1. VTiTlF₆ (C2/c, #15): r2SCAN+U electron occupation of the 6s subshell per thallium atom 1.9, normalized first moment of the occupied Tl 6s projected density of states about the VBM -4.61 eV, electron occupation of the 6p subshell per thallium atom 0.3, normalized first moment of the occupied Tl 6p projected density of states about the VBM -6.50 eV, electron occupation of the 3d subshell per titanium atom 1.9, normalized first moment of the occupied Ti 3d projected density of states about the VBM -4.06 eV
2. YSb3O9 (P21/m): r2SCAN meta-GGA electron occupation of the 2p subshell per oxygen atom 5.0, normalized first moment of the occupied O 2p projected density of states about the VBM -2.65 eV